Computed values

crystal  space group  theory  remark  result
ordered In0.8Ga0.2Bi  I-4m2  GGA-PBE  -  unit cell volume (20 atoms) 777.7 Å³
CoGaSr  P4/nmm  GGA-PBEsol  -  unit cell volume (6 atoms) 132.2 Å³; volume per atom 22.03 Å³
As3Cd2Fr4SbZn2  Imm2  r²SCAN  -  cell volume V 863.4 Å³; number of formula units Z 2
SrAg3Al2  P6/mmm  SevenNet-0 (machine-learned potential)  -  unit cell volume 128.1 Å³; number of atoms in the cell 6
CuScTe2  P3m1  HSE  -  conventional cell volume (Z = 1) 105.2 Å³; volume per atom 26.31 Å³
NbSb  P2_13  SevenNet-l3i5 (machine-learned potential)  -  unit-cell volume 163.9 Å³; number of formula units Z 4
BiO3RbSr  P3  r²SCAN  -  unit cell volume (Z = 2) 251.9 Å³
AlAsGa3N3  P3m1  MACE-MPA-0 (machine-learned potential)  -  unit cell volume (Z = 1) 112.2 Å³; volume per atom 14.02 Å³
F3Mn8O13  Pm  r2SCAN+U  -  volume of the conventional unit cell (24 atoms) 240.5 Å³
BrCl2Rb  R-3m  r²SCAN  -  volume of the conventional unit cell (hexagonal axes) 368.5 Å³; number of atoms in the cell 12
Au2Pt  Immm  r²SCAN  -  unit cell volume 100.2 Å³; number of formula units Z 2; volume per atom 16.70 Å³
HfMn2MoO8  Cmmm  r²SCAN  doubtful  unit cell volume 257.8 Å³; number of formula units Z 2
Ge2MgSc2  P4/mbm  r²SCAN  -  volume of the unit cell (10 atoms) 192.9 Å³
Al2Nb5V  I4/mmm  PET-OMat-S (machine-learned potential)  -  conventional cell volume 274.4 Å³; number of atoms in the cell 16
GePdSiTi2  Pmc2_1  BEEF-vdW  -  unit cell volume 155.2 Å³; number of formula units Z 2
ScSn  Cmcm  HSEsol  -  cell volume V 183.7 Å³; number of formula units Z 4
As2Ba2CoMn2O2  I4/mmm  r²SCAN  -  volume of the unit cell (18 atoms) 352.1 Å³; volume per atom 19.56 Å³
AgCoNiO4  P2_1  r²SCAN  -  cell volume 321.4 Å³; number of formula units Z 4
Al2Cu3Y  P6/mmm  r2SCAN+SOC  -  unit cell volume (Z = 1) 94.22 Å³
Sc2InYN4  Cmmm  PET-OMAD-S (machine-learned potential)  -  unit cell volume (16 atoms) 197.0 Å³; volume per atom 12.32 Å³
Be2GeTe4  I-42m  r2SCAN+rVV10  -  unit cell volume 371.7 Å³; number of atoms in the cell 14; volume per atom 26.55 Å³
IrBi4  I41/a  r2SCAN+rVV10  -  unit cell volume 562.2 Å³; number of formula units Z 4
N6Th3W  R-3m  r²SCAN  -  unit-cell volume (hexagonal axes) 457.8 Å³; number of atoms in the cell 30
As4HfZr3  P3m1  r²SCAN  -  unit cell volume 162.5 Å³; number of formula units Z 1